HSE predicts that Se on O's site in amorphous HfO2 (mean over sites) (remark: this method missed its lab check; a learned potential made the glass) has an E_t − E_V, vertical transition 0 → +1 of 0.62 eV, a vertical defect level below E_c, charge state 0 to +1 of 4.99 eV, an E_t − E_V, vertical transition -1 → 0 of 4.09 eV and a vertical defect level below E_c, charge state -1 to 0 of 1.59 eV.
HSE gives copper in an interstitial position (Cu_i) in a-Al2MgO4 (averaged over sites) (remark: this method missed its lab check; a learned potential made the glass) an E_t − E_V, vertical transition +3 → +2 of 1.32 eV, a vertical defect level below E_c, charge state +3 to +2 of 3.84 eV, an E_t − E_V, vertical transition +2 → +1 of 3.49 eV, a vertical defect level below E_c, charge state +2 to +1 of 1.68 eV, an E_t − E_V, vertical transition +1 → +2 of -0.04 eV and a vertical defect level below E_c, charge state +1 to +2 of 5.25 eV.
HSE predicts that copper in an interstitial position (Cu_i) in a-Sc2O3 (averaged over sites) (remark: this method missed its lab check; a learned potential made the glass) has an E_t − E_V, vertical transition 0 → +1 of 2.80 eV, a vertical defect level below E_c, charge state 0 to +1 of 2.72 eV, an E_t − E_V, vertical transition 0 → -1 of 5.06 eV, a vertical defect level below E_c, charge state 0 to -1 of 0.46 eV, an E_t − E_V, vertical transition -1 → 0 of 2.87 eV and a vertical defect level below E_c, charge state -1 to 0 of 2.62 eV.
HSE gives tin on the aluminum site (Sn_Al) in a-AlN (averaged over sites) (remark: this method missed its lab check in oxides; a learned potential made the glass) an E_t − E_V, vertical transition 0 → +1 of 0.97 eV, a vertical defect level below E_c, charge state 0 to +1 of 2.55 eV, an E_t − E_V, vertical transition 0 → -1 of 3.17 eV, a vertical defect level below E_c, charge state 0 to -1 of 0.35 eV, an E_t − E_V, vertical transition -1 → 0 of 0.88 eV and a vertical defect level below E_c, charge state -1 to 0 of 2.64 eV.
HSE gives platinum on the silicon site (Pt_Si) in a-Si2N2O (averaged over sites) (remark: this method missed its lab check in oxides; a learned potential made the glass; only 3 of 6 sites gave a value) an E_t − E_V, vertical transition +1 → 0 of 1.67 eV and a vertical defect level below E_c, charge state +1 to 0 of 3.18 eV.
HSE gives hafnium on the germanium site (Hf_Ge) in a-GeO2 (averaged over sites) (remark: this method missed its lab check; a learned potential made the glass; only 1 of 6 sites gave a value) an E_t − E_V, vertical transition 0 → +1 of -0.36 eV and a vertical defect level below E_c, charge state 0 to +1 of 5.56 eV.
HSE predicts that sulfur on the oxygen site (S_O) in a-La2Hf2O7 (averaged over sites) (remark: this method missed its lab check; a learned potential made the glass; only 2 of 6 sites gave a value) has an E_t − E_V, vertical transition +2 → +1 of 4.78 eV and a vertical defect level below E_c, charge state +2 to +1 of 0.63 eV.
HSE predicts that phosphorus on the silicon site (P_Si) in a-ZrSiO4 (averaged over sites) (remark: this method missed its lab check; a learned potential made the glass) has an E_t − E_V, vertical transition -1 → 0 of 1.06 eV and a vertical defect level below E_c, charge state -1 to 0 of 4.51 eV.
HSE predicts that manganese on the silicon site (Mn_Si) in a-Hf2Si2N2O5 (averaged over sites) (remark: this method missed its lab check in oxides; a learned potential made the glass) has an E_t − E_V, vertical transition -2 → -1 of 0.88 eV and a vertical defect level below E_c, charge state -2 to -1 of 3.50 eV.
HSE predicts that iron on the silicon site (Fe_Si) in a-Si4N2O5 (averaged over sites) (remark: this method missed its lab check in oxides; a learned potential made the glass; HSE06 spreads holes too much in silica) has an E_t − E_V, vertical transition 0 → -1 of 2.19 eV, a vertical defect level below E_c, charge state 0 to -1 of 3.26 eV, an E_t − E_V, vertical transition -2 → -1 of 3.24 eV and a vertical defect level below E_c, charge state -2 to -1 of 2.21 eV.
HSE gives gold in an interstitial position (Au_i) in a-InGaZnO4 (averaged over sites) (remark: this method missed its lab check; a learned potential made the glass; only 3 of 6 sites gave a value; often inside a band) an E_t − E_V, vertical transition 0 → -1 of 3.07 eV and a vertical defect level below E_c, charge state 0 to -1 of -0.38 eV.
HSE gives Pt on La's site in amorphous La2O3 (mean over sites) (remark: this method missed its lab check; a learned potential made the glass) an E_t − E_V, vertical transition -1 → 0 of 0.64 eV, a vertical defect level below E_c, charge state -1 to 0 of 4.10 eV, an E_t − E_V, vertical transition -2 → -1 of 0.72 eV, a vertical defect level below E_c, charge state -2 to -1 of 4.03 eV, an E_t − E_V, vertical transition -2 → -3 of 3.51 eV and a vertical defect level below E_c, charge state -2 to -3 of 1.23 eV.
HSE predicts that palladium on the zirconium site (Pd_Zr) in a-ZrO2 (averaged over sites) (remark: this method missed its lab check; a learned potential made the glass) has an E_t − E_V, vertical transition +1 → 0 of 2.48 eV, a vertical defect level below E_c, charge state +1 to 0 of 2.73 eV, an E_t − E_V, vertical transition 0 → -1 of 3.35 eV, a vertical defect level below E_c, charge state 0 to -1 of 1.86 eV, an E_t − E_V, vertical transition -1 → 0 of 0.50 eV and a vertical defect level below E_c, charge state -1 to 0 of 4.71 eV.
HSE gives platinum on the silicon site (Pt_Si) in a-La2Si2O7 (averaged over sites) (remark: this method missed its lab check; a learned potential made the glass) an E_t − E_V, vertical transition 0 → -1 of 3.57 eV, a vertical defect level below E_c, charge state 0 to -1 of 2.26 eV, an E_t − E_V, vertical transition -1 → 0 of 0.60 eV and a vertical defect level below E_c, charge state -1 to 0 of 5.23 eV.
HSE predicts that nitrogen in an interstitial position (N_i) in a-TiO2 (averaged over sites) (remark: this method missed its lab check; a learned potential made the glass) has an E_t − E_V, vertical transition -1 → 0 of 1.34 eV, a vertical defect level below E_c, charge state -1 to 0 of 2.90 eV, an E_t − E_V, vertical transition -2 → -1 of 1.17 eV, a vertical defect level below E_c, charge state -2 to -1 of 3.09 eV, an E_t − E_V, vertical transition -2 → -3 of 3.49 eV and a vertical defect level below E_c, charge state -2 to -3 of 0.75 eV.
HSE predicts that interstitial Ti in amorphous Si3N4 (mean over sites) (remark: this method missed its lab check in oxides; a learned potential made the glass) has an E_t − E_V, vertical transition +1 → 0 of 3.22 eV, a vertical defect level below E_c, charge state +1 to 0 of 0.99 eV, an E_t − E_V, vertical transition 0 → +1 of 1.91 eV and a vertical defect level below E_c, charge state 0 to +1 of 2.25 eV.
HSE predicts that iron on the aluminum site (Fe_Al) in a-LaAlO3 (averaged over sites) (remark: this method missed its lab check; a learned potential made the glass) has an E_t − E_V, vertical transition -2 → -1 of 3.31 eV and a vertical defect level below E_c, charge state -2 to -1 of 1.96 eV.
HSE gives Fe on Al's site in amorphous HfAl2O5 (mean over sites) (remark: this method missed its lab check; a learned potential made the glass) an E_t − E_V, vertical transition -2 → -1 of 3.65 eV and a vertical defect level below E_c, charge state -2 to -1 of 2.12 eV.
HSE predicts that gallium on the silicon site (Ga_Si) in a-HfSiO4 (averaged over sites) (remark: this method missed its lab check; a learned potential made the glass) has an E_t − E_V, vertical transition 0 → -1 of 2.80 eV, a vertical defect level below E_c, charge state 0 to -1 of 3.15 eV, an E_t − E_V, vertical transition -3 → -2 of 2.24 eV and a vertical defect level below E_c, charge state -3 to -2 of 3.72 eV.
HSE gives gold in an interstitial position (Au_i) in a-Ta2O5 (averaged over sites) (remark: this method missed its lab check; a learned potential made the glass) an E_t − E_V, vertical transition 0 → +1 of 2.21 eV, a vertical defect level below E_c, charge state 0 to +1 of 2.68 eV, an E_t − E_V, vertical transition 0 → -1 of 4.45 eV, a vertical defect level below E_c, charge state 0 to -1 of 0.43 eV, an E_t − E_V, vertical transition -1 → 0 of 1.90 eV and a vertical defect level below E_c, charge state -1 to 0 of 2.98 eV.